According to PET-OMat-S (machine-learned potential), Pt5Sn2 (P4/mmm) has a cell volume (7 atoms) of 126.2 Å³.

At the DFT-PBEsol level, CuBS2 (I-42d) shows a cell volume of 219.9 Å³ and a number of formula units Z of 4.

According to DFT (r2SCAN), half-Heusler SnInLi (F-43m, No. 216) has a cell volume of 303.7 Å³ and a number of formula units Z of 4.

According to GFN1-xTB (tight binding), Ga4N3P (Imm2, No. 44) has a cell volume of 245.9 Å³ and a number of formula units Z of 2.

At the hybrid DFT (HSE06) level, lead metastannate (I4/mcm, No. 140) shows a cell volume (20 atoms) of 268.8 Å³ and a volume per atom of 13.44 Å³.

According to DFT (r2SCAN), SrPdO3 (Cmcm) has a cell volume of 245.2 Å³ and a number of atoms in the cell of 20.

At the SevenNet-l3i5 (machine-learned potential) level, MoIrO5 (Amm2, No. 38) shows a cell volume of 187.3 Å³ and a number of formula units Z of 2.

According to SevenNet-l3i5 (machine-learned potential), SnSr2O2S2 (C2/m, No. 12) has a cell volume of 285.8 Å³ and a number of formula units Z of 2.